According to r2SCAN with HSE06's shift, amorphous Si86Mg14 oxide (remark: a learned potential made the glass) has a calculated E_Tauc of 6.977 eV and a n(633 nm) of 1.488.